Calculated properties

| Formula | Space group | Method | Remark | Result |
|---|---|---|---|---|
| rhombohedral NiPd | R-3m, No. 166 | GGA-PBEsol | - | calculated band gap 0.00 eV |
| a-Zn0.69W0.17Ga0.14O1.41 | - | r2SCAN+rVV10 | a learned potential made the glass | density 5.88 g/cm³ |